{"formula": "ZrMn3Pt12", "sg": "P4/mmm", "xc": "r2SCAN", "total spin moment [μB per formula unit]": 13.93}
{"formula": "monoclinic Sr2PbFeO6", "sg": "P21/c", "xc": "r2SCAN+rVV10", "magnetic moment [μB/formula unit]": 0.00}
{"formula": "tetragonal CeTiGe", "sg": "P4/nmm", "xc": "PBEsol+SOC", "net moment m per formula unit [μB]": 0.20}
{"formula": "orthorhombic Cs2Be3S4", "sg": "C222", "xc": "PBE", "total magnetic moment [μB per formula unit]": 0.00}
{"formula": "cubic NaLiV4O8", "sg": "F-43m", "xc": "PBE", "remark": "another spin order may be lower", "total spin moment [μB/formula unit]": 5.83}
{"formula": "tetragonal PrSeCl", "sg": "P4/nmm", "xc": "PBEsol", "remark": "another spin order may be lower", "magnetic moment [μB per formula unit]": 2.00}
{"formula": "orthorhombic CaHSeI", "sg": "Pmn21", "xc": "r2SCAN+rVV10", "net magnetic moment [μB per formula unit]": 0.00}
{"formula": "Cu2ZrGeS4", "sg": "Cm", "xc": "r2SCAN", "magnetic moment per formula unit [μB]": 0.00}
{"formula": "rhombohedral Ti2MoC2N", "sg": "R-3m", "xc": "r2SCAN", "total magnetic moment [μB/formula unit]": 0.00}
{"formula": "Fe4Co5Ge3", "sg": "I-4m2", "xc": "r2SCAN", "total spin moment per formula unit [μB]": 17.14}
{"formula": "tetragonal PaMn2GaGe", "sg": "I4mm", "xc": "r2SCAN", "net moment per formula unit [μB]": 0.00}
{"formula": "tetragonal LiMg2BeGa3Te8", "sg": "P-4", "xc": "r2SCAN", "total magnetic moment [μB per formula unit]": 0.00}
{"formula": "monoclinic CdZnSb2", "sg": "P21/m", "xc": "r2SCAN", "net moment per formula unit [μB]": 0.00}
{"formula": "orthorhombic Cu3O2(PO4)", "sg": "Cmc21", "xc": "r2SCAN", "total spin moment [μB per formula unit]": 0.00}
{"formula": "monoclinic B2O3", "sg": "P21", "xc": "r2SCAN+rVV10", "magnetic moment per formula unit [μB]": 0.00}
{"formula": "rhombohedral AlRhO3", "sg": "R3c", "xc": "r2SCAN", "net magnetic moment [μB/formula unit]": 0.00}
{"formula": "rhombohedral CuBe7Zn4", "sg": "R-3m", "xc": "r2SCAN", "magnetic moment [μB/formula unit]": 0.00}
{"formula": "orthorhombic IrSi", "xc": "PBE", "total spin moment [μB/formula unit]": 0.00}
{"formula": "trigonal CaAl4As4", "sg": "P3m1", "xc": "r2SCAN", "net moment [μB/formula unit]": 0.00}
{"formula": "tetragonal CdCu2ZnO4", "sg": "P-42m", "xc": "PBEsol", "remark": "another spin order may be lower", "magnetic moment per formula unit [μB]": 1.95}
{"formula": "triclinic NbReO2(PO4)2", "sg": "P-1", "xc": "r2SCAN", "net moment [μB/formula unit]": 0.00}
{"formula": "hexagonal Co2Cu2InTl", "sg": "P-6m2", "xc": "PBE", "remark": "another spin order may be lower", "total spin moment [μB/formula unit]": 2.40}
{"formula": "orthorhombic ZnGaPS", "sg": "Pmn21", "xc": "HSE06", "net moment [μB/formula unit]": 0.00}
{"formula": "rhombohedral LiAg2RhF6", "sg": "R-3", "xc": "r2SCAN", "net moment [μB/formula unit]": 0.00}
{"formula": "orthorhombic Cs2MnS2", "sg": "Ibam", "xc": "PBEsol+U", "remark": "other calculations of this phase find no net moment", "total magnetization [μB per formula unit]": 5.0}
{"formula": "cubic MnS2", "sg": "Pa-3", "xc": "r2SCAN", "remark": "other calculations of this phase find no net moment", "magnetic moment [μB per formula unit]": 1.00}
{"formula": "orthorhombic K2MnS2", "sg": "Ibam", "xc": "r2SCAN", "magnetic moment [μB per formula unit]": 0.00}
{"formula": "rhombohedral CoPdNi5", "sg": "R3m", "xc": "PBEsol", "remark": "another spin order may be lower", "total spin moment [μB/formula unit]": 5.09}
{"formula": "orthorhombic Ho5NiBi2", "sg": "Pnma", "xc": "r2SCAN+rVV10", "remark": "4f moments left out", "magnetic moment [μB per formula unit]": 1.07}
{"formula": "rhombohedral SnSb2Te4", "sg": "R3m", "xc": "r2SCAN+rVV10", "magnetic moment [μB per formula unit]": 0.00}
{"formula": "monoclinic Na2Cu2HfS4", "sg": "C2/m", "xc": "r2SCAN+rVV10", "net moment m per formula unit [μB]": 0.00}
{"formula": "Cu2IrO5", "sg": "C2/c", "xc": "r2SCAN", "magnetic moment [μB/formula unit]": 0.00}